1. monoclinic Ti8ON3 (C2/m, no. 12), Cu_i center: r2SCAN (remark: with the framework broken) binding energy of one added Cu atom -2.12 eV